Task: estimate the r2SCAN result for TiZn6 (space group R-3m).
Answer: free-carrier plasma frequency 4.54 eV, r.m.s. Fermi speed 4.96 ×10⁵ m/s, λ × ρ_0 12.8 ×10⁻¹⁶ Ω m², minimum plasma frequency 4.17 eV, maximum plasma energy ħω_p 4.71 eV and product of resistivity and electron mean free path along the most favourable axis 12.0 ×10⁻¹⁶ Ω m²

Task: estimate the r2SCAN+U result for MnB2S4O16 (space group P21/c).
Answer: elastic constant C46 9.5 GPa

Task: estimate the PBEsol+DMFT result for ScMnPt4 (space group F-43m).
Answer: largest persistent d-electron local moment in the paramagnet 4.225 μB and max. instantaneous d moment 4.287 μB

Task: estimate the r2SCAN result for Ta4AuC2As (space group P-6m2).
Answer: NN Ta–C separation 2.18 Å, NN Ta–As separation 2.64 Å and NN Ta–Au separation 2.87 Å

Q: What does r2SCAN+rVV10 with HSE06 band edges give for the Sb(0001)/AlP(110) contact (remark: this method failed a lab check: a barrier's change between two metals on one substrate)?
A: The n-type Schottky barrier is 0.851 eV and the p-type Schottky barrier is 1.41 eV.

Q: What does r2SCAN+rVV10 give for Cu(111) on SiO2(101) [P41212], lattice match 2?
A: The smallest cross-interface atomic separation is 2.01 Å and the interfacial dipole energy is -2.09 eV.

Q: What does r2SCAN + spin-orbit coupling give for Fr3NbTeS3 (space group R3m)?
A: The spin-orbit-induced spin splitting in the valence band is 120 meV, the valence-band spin-splitting coefficient α is 0.41 eV Å, the SOC-induced conduction-band spin splitting is 2 meV and the spin-splitting coefficient α for conduction electrons is 0.07 eV Å.

Task: estimate the r2SCAN result for La2CSe (space group R-3m).
Answer: V_zz(Se) 1.53 ×10²¹ V/m² and Se quadrupolar asymmetry parameter η_Q 0.00

Q: What does r2SCAN+rVV10 shifted to the HSE06 gap give for Ag3PdBr7 (space group Cm)?
A: The zero-frequency electronic refractive index is 2.89, the ion-clamped dielectric constant is 8.35, the refractive index at a wavelength of 589 nm is 2.29, the static electronic birefringence is 0.407, the optical anisotropy Δn (589 nm) is 0.506 and the energy at which direct absorption first reaches 1 per micrometre is 1.13 eV.

Task: estimate the r2SCAN result for monazite-type BiPO4 (space group P21/c) (no spin).
Answer: D_calc 6.79 g/cc and cohesive energy per atom 4.93 eV per atom
Experiment gives BiPO4 (P21/m) a density of 6.323 g/cm³.

Q: What does r2SCAN with HSE06 band edges give for a F_O center in Mg2Pt3O8 (space group C2/m) (site 4i at 0.4 0 0.63) (remark: further charges may be stable)?
A: The ε(+/0) − E_v is 1.48 eV, the E_c − ε(+/0) is 1.56 eV, the ε(0/−) − E_v is 2.25 eV and the E_c − ε(0/−) is 0.79 eV.

Q: What does r2SCANh give for MgHgO2 (space group R-3m)?
A: The computed E_g is 3.05 eV.

Task: estimate the PBE result for Bi12GeO20 (space group I23).
Answer: modulus of elasticity in shear (isotropic) 27.4 GPa, isotropic modulus of elasticity E 69.5 GPa, isotropic transverse contraction ratio 0.267, elastic stiffness c11 103 GPa, elastic stiffness c12 23.3 GPa and elastic stiffness c13 23.3 GPa
As measured, Bi12GeO20 (I23) has a shear modulus of 34.95 GPa (cubic, single crystal, 295 K, Hill average of single-crystal constants, adiabatic, resonance), a Young's modulus of 82 GPa, a Poisson's ratio of 0.28, a C11 of 128 GPa (point group 23, single crystal) and a C12 of 30.5 GPa (point group 23, single crystal).

Task: estimate the r2SCAN result for the 119Sn Mössbauer spectrum of SnS2 (space group Fd-3m).
Answer: Sn Mössbauer isomer shift with respect to CaSnO3 or SnO2 1.09 mm/s, Sn quadrupole splitting 0.11 mm/s, V_zz(Sn) -1.36 ×10²¹ V/m² and Sn quadrupolar asymmetry parameter η_Q 0.00

Task: estimate the r2SCAN + spin-orbit coupling result for CaCuScTe3 (space group P21/m) (remark: The undoped crystal's own electrons and holes change the coefficient by 10 μV/K or more up to 10¹⁹ per cm³ at 600 K and up to 10²⁰ at 900 K, and the second set's often at heavier doping and lower temperature too. Those values, of which some even have their sign reversed, hang on the gap, and on giving electrons and holes the same relaxation time. r2SCAN usually makes a gap too narrow. HSE06 gives these bands a gap of 0.70 eV).
Answer: thermopower of the undoped material at room temperature assuming DOS-proportional scattering 143 uV/K, thermopower of the undoped material at 600 K assuming DOS-proportional scattering -4 uV/K and thermopower of the undoped material at 900 K assuming DOS-proportional scattering -50 uV/K

Q: What does BEEF-vdW give for MoCu3Al2 (space group P4/mmm)?
A: The lowest zone-center optical phonon frequency (negative if imaginary) is 108.2 cm⁻¹.

Q: What does r2SCAN+rVV10 with HSE06 band edges give for a Zn_i center in ZnBr2 (space group I41/acd) (remark: further charges may be stable)?
A: The ε(2+/+) − E_v is 2.37 eV, the E_c − ε(2+/+) is 2.14 eV, the ε(+/0) − E_v is 2.60 eV and the E_c − ε(+/0) is 1.91 eV.

Q: What does r2SCAN give for Ti6Ru5Ir (space group Immm)?
A: The computed E_g is 0.00 eV.

Task: estimate the r2SCAN result for LaYRu (space group P-62m).
Answer: interband part of Im ε(ω) at a photon energy of 3 eV 18 and interband part of Im ε(ω) at a photon energy of 5 eV 4.6

Q: What does r2SCAN+rVV10 give for Tb4Bi3 (space group I-43d)?
A: The V_zz(Bi) is 16.5 ×10²¹ V/m², the Bi quadrupolar asymmetry parameter η_Q is 0.00, the Bi quadrupolar coupling magnitude is 168 MHz and the highest Bi NQR frequency is 28.0 MHz.

Task: estimate the r2SCAN result for Sr2Pt3CuSi4 (space group P-4m2).
Answer: PDOS(E_F) of strontium 4d orbitals per eV per atom of Sr 0.43, PDOS(E_F) of platinum 5d orbitals per eV per atom of Pt 0.26, PDOS(E_F) of copper 3d orbitals per eV per atom of Cu 0.16 and PDOS(E_F) of silicon 3p orbitals per eV per atom of Si 0.45

Q: What does r2SCAN+rVV10 give for HfS3(001) on Ge2Sb2Te5(0001)?
A: The W_sep is 0.285 J/m², the smallest cross-interface atomic separation is 3.74 Å and the interfacial dipole energy is 0.0228 eV.

Task: estimate the r2SCAN + spin-orbit coupling result for Li2ScO2F (space group Pmmn).
Answer: spin-orbit-induced spin splitting in the valence band 0.00 meV, valence-band spin-splitting coefficient α 0.00 eV Å, SOC-induced conduction-band spin splitting 0.00 meV and spin-splitting coefficient α for conduction electrons 0.00 eV Å

Task: estimate the r2SCAN result for ErZnGa (space group P63/mmc).
Answer: shear modulus G 64.7 GPa, Young's modulus (Y) 155 GPa, Poisson ratio (ν) 0.20, D_calc 8.64 g/cc, bulk modulus (K) 81.8 GPa and A_U 0.41